According to r2SCAN meta-GGA, TaIr3 on CdS(0001) has an interface energy per unit area of 1.34 J m-2.

According to r2SCAN meta-GGA, aluminum germanide (Al6Ge5) (#167) has an E_hull of 47 meV/atom, a cohesive energy (E_coh) of 3.68 eV per atom and a D_calc of 3.95 g cm⁻³.

At the r2SCAN meta-GGA level, intermetallic Mg4Ir3Zn (#139) shows a N_5d(E_F) of Ir in states/(eV·Ir atom) of 0.30 and a N_3d(E_F) of Zn in states/(eV·Zn atom) of 0.004.

According to the study of a defect in HSE06 (with r²SCAN's lattice and size correction), a Ru substitutional on Al in aluminum bismuth antimonide (Al2BiSb) (#122) has an E_C − E_D (HSE06) of 0.82 eV, a defect acceptor charge transition level (CTL) relative to E_V from the HSE06 hybrid functional of 0.80 eV and a deepest defect transition level measured from the nearer of the VBM and CBM (HSE06) of 0.37 eV.

According to HSE06 hybrid DFT, Sr2NbVO6 (I4/m) has a computed band-gap energy of 1.72 eV.

At the HSE06 hybrid DFT level, BrCuHgSe (#51) shows a computed E_g (direct) of 1.82 eV, a computed SOC-corrected band gap of 1.83 eV and a computed min. direct gap (incl. SOC) of 1.83 eV.

According to r2SCAN meta-GGA, SiS2 (silicon disulfide) (#154) (at 1.5 GPa) has a lowest optical-branch frequency at the BZ center (negative for an imaginary mode) of 69.98 cm⁻¹, a ⟨ε_∞⟩ of 5.556, a long-wavelength refractive index n_∞ averaged over polarisation directions of 2.357 and a birefringence (n_e − n_o) of 0.125.

According to r2SCAN meta-GGA, CaRhIrP2 (C2/m) has a dip position in the reflection spectrum of 600 nm and a reflectance at the local minimum of the reflection spectrum of 39 %.

At the r2SCAN meta-GGA level, Li4RhZrO6 (C2) shows a mean Bader effective charge Q_B of Li of 0.90 e, a mean Bader effective charge Q_B of Rh of 1.51 e, a mean Bader effective charge Q_B of Zr of 2.59 e and a mean Bader effective charge Q_B of O of -1.29 e.

At the HSE06 with spin–orbit coupling level, p-type transport in sodium cadmium tin sulfide (Na2CdSnS4) (#82) shows a (S²σ/τ)_max at room temperature subject to abs(S) ≥ 100 μV/K of 4.2 ×10¹⁰ W/(m K² s).

According to r²SCAN with spin–orbit coupling, chalcopyrite-type zinc tin antimonide (remark: The undoped crystal's own electrons and holes change the coefficient by 10 μV/K or more up to 10¹⁸ per cm³ at 300 K, up to 10¹⁹ at 600 K and up to 10²⁰ at 900 K, and the second set's often at heavier doping and lower temperature too. Those values, of which some even have their sign reversed, hang on the gap, and on giving electrons and holes the same relaxation time. r2SCAN usually makes a gap too narrow) has a 300 K intrinsic carrier concentration of 1.9e+17 cm⁻³, a 600 K intrinsic carrier concentration of 3e+18 cm⁻³ and a 900 K intrinsic carrier concentration of 1.2e+19 cm⁻³.

According to r²SCAN+rVV10, CdPS4Tl (#11) has an EFG V_zz (Tl) of 6.76 ×10²¹ V/m², a quadrupole asymmetry parameter for thallium of 0.00, an EFG V_zz (Cd) of -6.92 ×10²¹ V/m², a quadrupole asymmetry parameter for cadmium of 0.54, an EFG V_zz (P) of -0.65 ×10²¹ V/m² and a quadrupole asymmetry parameter for phosphorus of 0.97.

According to DFT (PBEsol), CsZnP (P63/mmc) (remark: doubtful) has a ⟨ε_∞⟩ of 8.904 and a long-wavelength refractive index n_∞ averaged over polarisation directions of 2.984.

At the r2SCAN meta-GGA level, intermetallic MgNiZn (#107) shows a shortest Ni–Zn distance of 2.45 Å and a shortest Mg–Ni distance of 2.66 Å.

According to r2SCAN meta-GGA, K3O8S2Tl (#164) has an energy separation between the two highest valence bands of 0.22 eV.

According to r2SCAN meta-GGA, huntite-type thulium aluminum borate has a gap to the next-higher conduction band of 0.50 eV.

At the r2SCAN meta-GGA level, thorium tantalum nitride (ThTaN3) (#221) shows an average Bader volume of Th of 19.2 Å^3, an average Bader volume of Ta of 8.7 Å^3 and an average Bader volume of N of 12.8 Å^3.

According to r2SCAN meta-GGA, magnesium palladium tin antimonide (Mg2Pd4SnSb) (#166) has a CIELAB lightness L* of 62, a colour parameter a* of -1, a CIE 1976 b* coordinate of -15 and a chroma C* of 15.

According to r2SCAN meta-GGA, a (1 0 1)-oriented surface of lanthanum platinum silicide (LaPt2Si2) (#129) (terminated by PtSi over PtSi and PtSi) has a work function Φ of 4.96 eV.

At the rVV10 level, C7H5BrO2 (P21) shows a formation energy from the elements of -0.30 eV per atom.

According to r²SCAN with spin–orbit coupling, electrons in SrCaGe (Pnma) (remark: The undoped crystal's own electrons and holes change the coefficient by 10 μV/K or more up to 10¹⁸ per cm³ at 900 K, and the second set's often at heavier doping and lower temperature too. Those values hang on the gap, and on giving electrons and holes the same relaxation time. r2SCAN usually makes a gap too narrow) has a thermopower S with 1e+18 carriers/cm³ at 900 K of -354 μV K⁻¹, a thermopower S with 1e+19 carriers/cm³ at 900 K of -344 μV K⁻¹, a thermopower S with 1e+20 carriers/cm³ at 900 K of -187 μV K⁻¹ and a thermopower S with 1e+21 carriers/cm³ at 900 K of -107 μV K⁻¹.

At the r2SCAN meta-GGA level, intermetallic CrNi2Cu (#123) shows a dip position in the reflection spectrum of 480 nm and a reflectance at the local minimum of the reflection spectrum of 63 %.

At the r2SCAN meta-GGA level, hafnium titanium phosphide (HfTi2P) (#63) shows a rigidity modulus of 87 GPa and an E of 218 GPa.

At the HSE06 hybrid DFT level, 3R-CuO2Y shows a computed E_g (direct) of 4.02 eV and a computed SOC-corrected band gap of 3.90 eV. When CuO2Y (phase not stated) is measured, the optical gap is 3.5 eV.

At the r2SCAN meta-GGA level, intermetallic LaRh2Al2 (#139) shows a dip position in the reflection spectrum of 410 nm and a reflectance at the local minimum of the reflection spectrum of 47 %.

According to PET-MAD-S 1.6 (machine-learned potential), CV2 (#164) (+1.2% uniaxial strain along [11-20]) has a lowest optical-branch frequency at the BZ center (negative for an imaginary mode) of 219.2 cm⁻¹.

According to r2SCAN meta-GGA, the neutral Sb vacancy (8-fold site) in cesium potassium antimonide (CsKSb3) (#69) (30-atom cell) has a computed gap between the highest occupied and lowest unoccupied levels of 0.000 eV.

According to r²SCAN+U+rVV10, CaPbMnCl6 (P-31c) has a root-mean-square displacement of Ca along one axis at 0 K of 0.057 Å, a root-mean-square displacement of Pb along one axis at 0 K of 0.041 Å, a root-mean-square displacement of Mn along one axis at 0 K of 0.054 Å and a root-mean-square displacement of Cl along one axis at 0 K of 0.067 Å.

According to HSE06+D3(BJ), CeIN (#129) has an atomic volume of 22.8 A^3/atom.

At the r²SCAN+rVV10 with HSE06 band edges level, a Sb interstitial in chalcostibite copper antimony disulfide (remark: further charges may be stable) shows a zero-phonon line for hole capture in charge state -1 of 0.89 eV, a reorganisation energy λ for hole capture by a centre of charge -1 of 0.21 eV, a mean phonon energy E_ph for capture of a hole by the -1 charge state of 18 meV, a lower bound on the Huang–Rhys factor S for hole capture in charge state -1 of 11.8, a classical hole capture barrier (q = -1) of 0.56 eV and a PL band maximum ħω_max for radiative capture of a VBM hole in charge state -1 of 0.68 eV.

At the r2SCAN meta-GGA level, intermetallic Ta3Pt4 (#139) shows an atomic volume of 16.4 A^3/atom.

According to rVV10, HLaSeTe (#6) has a lowest optical-branch frequency at the BZ center (negative for an imaginary mode) of 45.02 cm⁻¹.